DFT results

formula & symmetry & case & functional & valence band maximum below the vacuum level [eV] \\
\hline
ZrMoO5 & C2/c & (100) surface & DFT-r2SCAN & 7.55 \\